Calculated properties

Ti3MnCo4 [No. 166] by DFT (r2SCAN) → spontaneous magnetization 0.77 T, electron spin polarisation at εF 65 %
Co2MnSe4 [No. 12] by DFT (r2SCAN) → spontaneous magnetization 0.46 T, electron spin polarisation at εF 100 %
EuSiN2 [No. 122] by DFT (r2SCAN) → spontaneous magnetization 1.58 T
Mn3Cr(PO4)4 [No. 6] by r²SCAN+U → spontaneous magnetization 0.043 T
Rb3Ce2CrS6 [No. 12] by r²SCAN+rVV10 → spontaneous magnetization 0.18 T
HgNiCoF6 [No. 163] by r²SCAN+U → spontaneous magnetization 0.099 T
V3Mo3Al2 [No. 155] by DFT (r2SCAN) → spontaneous magnetization 0.11 T, electron spin polarisation at εF -42 %
NbMnP [P-62m] by DFT (r2SCAN) → spontaneous magnetization 0.23 T, electron spin polarisation at εF 18 %